First-principles data

Mg2CoZn3 in R-3m, #166 by DFT-r2SCAN (remark: metallic, and in good metals electrons carry most of the heat) => Pugh's ductility index (B/G) 1.38, longitudinal wave velocity 5.33 km s⁻¹, shear sound velocity 3.24 km s⁻¹, average sound speed v_avg 3.58 km s⁻¹, ΘD 431 K, minimum lattice thermal conductivity 1.1 W/m-K
CrFeCo2 in P4/mmm, #123 by DFT-r2SCAN (remark: metallic, and in good metals electrons carry most of the heat) => Pugh's ductility index (B/G) 1.62, longitudinal wave velocity 6.02 km s⁻¹, shear sound velocity 3.50 km s⁻¹, average sound speed v_avg 3.89 km s⁻¹, ΘD 514 K, minimum lattice thermal conductivity 1.4 W/m-K
BaNiAgP in P4/nmm, #129 by DFT-r2SCAN (remark: metallic, and in good metals electrons carry most of the heat) => Pugh's ductility index (B/G) 2.50, longitudinal wave velocity 3.59 km s⁻¹, shear sound velocity 1.83 km s⁻¹, average sound speed v_avg 2.05 km s⁻¹, ΘD 217 K, minimum lattice thermal conductivity 0.51 W/m-K
Tl2CN2 in P-1, #2 by r²SCAN+rVV10 => Pugh's ductility index (B/G) 1.83, longitudinal wave velocity 2.15 km s⁻¹, shear sound velocity 1.21 km s⁻¹, average sound speed v_avg 1.34 km s⁻¹, ΘD 148 K, minimum lattice thermal conductivity 0.35 W/m-K